Computed values

Calculations on Sr4AgN (space group P21/c) with r2SCAN yield a N(EF) of 0.51 per eV per atom.
With r2SCAN, we obtain for the titanium manganese palladium antimonide Ti₂MnPdSb₂ (space group R3m, #160) a N(EF) of 0.36 per eV per atom.
With r2SCAN, we obtain for Zn2GaAl5 (space group Cmcm) a N(EF) of 0.33 per eV per atom.
With r2SCAN, we obtain for Sr3Ir4Si4 (space group I-43m) a N(EF) of 0.49 per eV per atom.
Calculations on Ba₄Ag₂Ga intermetallic (space group R3̄m, #166) with r2SCAN yield a N(EF) of 0.65 per eV per atom.
With r2SCAN, we obtain for Ti4ZnInO2 (space group P-6m2) a N(EF) of 0.64 per eV per atom.
Calculations on the niobium molybdenum silicide Nb₅Mo₅Si₆ (space group Cm, #8) with r2SCAN yield a N(EF) of 0.57 per eV per atom.
Calculations on CaNi2Si3 (space group C2/m) with r2SCAN yield a N(EF) of 0.24 per eV per atom.
With r2SCAN, we obtain for Zn₃Ga₄Al₂ intermetallic (space group P3m1, #156) a N(EF) of 0.34 per eV per atom.
Calculations on the barium gold germanide Ba₂Au₅Ge₂ (space group P4/mmm, #123) with r2SCAN yield a N(EF) of 0.34 per eV per atom.
With r2SCAN, we obtain for TiFe₃Ni₁₂ intermetallic (space group P4/mmm, #123) a N(EF) of 0.59 per eV per atom.
Calculations on La2InF2 (space group I4/mmm) with r2SCAN yield a N(EF) of 0.39 per eV per atom.